Calculated properties

monoclinic AsSe2 (C2); r²SCAN+D4; volume of the conventional unit cell (24 atoms): 647.5 Å³; volume per atom: 26.98 Å³
Th2AsTe2 (Cmcm); r2SCAN; volume of the conventional unit cell (Z = 4): 635.4 Å³